DFT results

crystal & symmetry & method & remark & result \\
\hline
BaGe$_{2}$H & P4/nmm, no. 129 & r²SCAN+rVV10 & - & conventional cell volume (8 atoms) 172.6 Å³ \\
zinc-blende TaC & - & PET-OMAD-S (machine-learned potential) & - & conventional cell volume (8 atoms) 110.0 Å³ \\
CaGaAlTe$_{4}$ & I$\bar{4}$, no. 82 & r²SCAN+rVV10 & - & conventional cell volume (14 atoms) 465.1 Å³; volume per atom 33.22 Å³ \\
CaPb$_{2}$ & Pnma, no. 62 & HISS & - & conventional cell volume 759.5 Å³; number of formula units Z 8 \\
ScLiZnAl & F-43m & r2SCAN & - & conventional cell volume (Z = 4) 256.1 Å³ \\
CdInGaGeN$_{4}$ & I$\bar{4}$, no. 82 & MS0 & - & conventional cell volume (16 atoms) 211.5 Å³ \\
Y2Pt4MgGa & P-3m1 & PBEsol & - & conventional cell volume (8 atoms) 148.6 Å³ \\
ZnTeO4 & P2/c & r2SCAN & - & conventional cell volume 133.8 Å³; number of formula units Z 2 \\
YbMn$_{2}$Ga$_{2}$ & I4/mmm, no. 139 & MACE-MPA-0 (machine-learned potential) & not the ground state & conventional cell volume (Z = 2) 181.6 Å³ \\
Ag$_{2}$CdSiSe$_{4}$ & Pmn2$_{1}$, no. 31 & PBEsol & - & conventional cell volume (Z = 2) 397.8 Å³; volume per atom 24.87 Å³ \\
Tl3Y3WO12 & R3 & r2SCAN & - & conventional cell volume (hexagonal axes, Z = 3) 782.6 Å³; volume per atom 13.73 Å³ \\
V3Cr3Ge2 & R32 & PBEsol & - & conventional cell volume (hexagonal axes) 293.3 Å³; number of formula units Z 3 \\
Ni$_{3}$Sn$_{4}$ & C2/m, no. 12 & PBEsol & - & conventional cell volume (14 atoms) 244.6 Å³ \\
AgCuAl$_{2}$Se$_{4}$ & I$\bar{4}$2m, no. 121 & BEEF-vdW & - & conventional cell volume 387.0 Å³; number of atoms in the cell 16 \\
ZnMnF4 & P4/mmm & PBE & - & conventional cell volume 68.55 Å³; number of formula units Z 1 \\
rhombohedral BaTiO$_{3}$ & R3m, no. 160 & r2SCAN & - & conventional cell volume (hexagonal axes) 194.9 Å³; number of formula units Z 3; volume per atom 12.99 Å³ \\
LiAsSe$_{2}$ & Cc, no. 9 & PBEsol & - & conventional cell volume 331.1 Å³; number of formula units Z 4 \\
Sc$_{2}$In$_{2}$YN$_{5}$ & R3m, no. 160 & HSE06 & - & conventional cell volume (hexagonal axes) 371.9 Å³; number of atoms in the cell 30 \\
SnPbGeBr$_{6}$ & P312, no. 149 & LDA & - & conventional cell volume 274.7 Å³; number of atoms in the cell 9 \\
In2SnSTe2 & P3m1 & HSE06 & - & conventional cell volume (6 atoms) 176.1 Å³; volume per atom 29.35 Å³ \\
Ba11P10 & Immm & r²SCAN+rVV10 & - & conventional cell volume (Z = 4) 2591 Å³; volume per atom 30.85 Å³ \\
K3O(N3) & Cmmm & r²SCANh & - & conventional cell volume (Z = 2) 279.4 Å³ \\
Ti2Zn3Rh3 & R-3m & PBEsol & - & conventional cell volume (hexagonal axes) 332.8 Å³; number of atoms in the cell 24 \\
Ni$_{2}$TeI & P4mm, no. 99 & r2SCAN & - & conventional cell volume (4 atoms) 95.24 Å³ \\
GdScTiB$_{6}$ & P6mm, no. 183 & r2SCAN & - & conventional cell volume 91.98 Å³; number of atoms in the cell 9 \\
Sn$_{2}$PbSiO$_{8}$ & Cmm2, no. 35 & r2SCAN & - & conventional cell volume (Z = 2) 272.3 Å³ \\
Ge$_{4}$Si$_{7}$C & Pm, no. 6 & GFN1-xTB (tight binding) & - & conventional cell volume (Z = 1) 248.5 Å³ \\
CdZnSSe & R3m, no. 160 & PBE+D3(BJ) & - & conventional cell volume (hexagonal axes) 285.8 Å³; number of formula units Z 3 \\
MgPt$_{3}$ & R$\bar{3}$m, no. 166 & r²SCAN+rVV10 & - & conventional cell volume (hexagonal axes, Z = 9) 617.0 Å³ \\
HfW4Si3C8 & P3m1 & SevenNet-0 (machine-learned potential) & - & conventional cell volume 196.6 Å³; number of formula units Z 1 \\
Li$_{6}$Cl$_{2}$I$_{3}$Br & P1, no. 1 & PET-OMAD-S (machine-learned potential) & - & conventional cell volume (12 atoms) 314.2 Å³; volume per atom 26.18 Å³ \\
Mg$_{3}$Ni$_{5}$Pt & P6$_{3}$22, no. 182 & r2SCAN & - & conventional cell volume 483.8 Å³; number of formula units Z 4 \\